Calculated properties

AgBiSCl2 (space group Cmcm) by TM (remark: doubtful: it includes the strain energy of another functional's geometry) → formation energy from the elements -0.70 eV/atom
Al₂As₄B₄PSb (space group Cm) by MACE-MPA-0 (machine-learned potential) → formation energy from the elements 0.05 eV/atom
Sc4RhAg (space group F-43m) by DFT-r2SCAN → formation energy from the elements -0.48 eV/atom
AlLa₅Ni₂ (space group I4/mcm) by DFT-r2SCAN → formation energy from the elements -0.24 eV/atom
CaCo2O4 (space group P21/m) by DFT-r2SCAN → formation energy from the elements -1.95 eV/atom
C13H9BrN2 (space group P-1) by r2SCAN+rVV10 → formation energy from the elements 0.11 eV/atom
NaBaYWO6 (space group F-43m) by WC (remark: doubtful: it includes the strain energy of another functional's geometry) → formation energy from the elements -2.85 eV/atom
ScZr2N (space group Cmmm) by DFT-r2SCAN → formation energy from the elements -0.99 eV/atom